Computed values

When RbZn2AsH2 (space group Cmcm, no. 63) is calculated with DFT-r2SCAN, the electron band mass is 0.51 mₑ. We ran r2SCAN+rVV10 on a (0001)-oriented As2S9 surface (space group R32, no. 155) and found that its E_surf is 0.07 J m-2. When the (110) surface of MgInGaTe4 (magnesium indium gallium telluride) (space group I-4, no. 82) (half a plane of MgGa termination above Te, from the bulk band edges) is calculated with DFT-HSE06, the E_vac − E_VBM is 5.85 eV. When the La-Cu-In compound La3Cu3In (space group Cmcm, no. 63) is calculated with DFT-r2SCAN, the imaginary dielectric function ε2 (interband only) at 0.5 eV is 84, the imaginary dielectric function ε2 (interband only) at 0.75 eV is 56, the imaginary dielectric function ε2 (interband only) at 1 eV is 47, the imaginary dielectric function ε2 (interband only) at 1.25 eV is 36, the imaginary dielectric function ε2 (interband only) at 1.5 eV is 27 and the imaginary dielectric function ε2 (interband only) at 2 eV is 17.